Simulation summary

[HSE06, as a correction to r2SCAN+rVV10] O3-sodium cobalt oxide (R-3m), (10-14) surface: E_vac − E_VBM (HSE06) = 5.42 eV, surface electron affinity χ calculated with HSE06 = 1.31 eV
[HSE06, as a correction to r2SCAN+rVV10] MgCdSi2P4 (I-4), (110) surface, against: water: E_vac − E_VBM (HSE06) = 5.92 eV, surface electron affinity χ calculated with HSE06 = 3.84 eV
[HSE06, as a correction to r2SCAN+rVV10] Cu2Ga2TeS3 (C2), (20-1) surface: E_vac − E_VBM (HSE06) = 5.73 eV, surface electron affinity χ calculated with HSE06 = 3.94 eV
[HSE06, as a correction to r2SCAN+rVV10] Tl2PbBe2F8 (R-3m), (0001) surface (remark: the crystal distorts in a learned potential): E_vac − E_VBM (HSE06) = 6.88 eV, surface electron affinity χ calculated with HSE06 = 1.22 eV
[HSE06, as a correction to r2SCAN+rVV10] germanium disulfide (P4_2/nmc), (001) surface: E_vac − E_VBM (HSE06) = 6.37 eV, surface electron affinity χ calculated with HSE06 = 4.02 eV
[HSE06, as a correction to r2SCAN+rVV10] TlBi5B10O24 (P-1), (001) surface: E_vac − E_VBM (HSE06) = 8.93 eV, surface electron affinity χ calculated with HSE06 = 5.68 eV
[HSE06, as a correction to r2SCAN+rVV10] Ge4(CO3)Cl6·H2O (P2_1/m), (001) surface: E_vac − E_VBM (HSE06) = 7.09 eV
[HSE06, as a correction to r2SCAN+rVV10] SrPo (Fm-3m), (100) surface: E_vac − E_VBM (HSE06) = 4.63 eV, HSE06 electron affinity of the most stable surface = 2.56 eV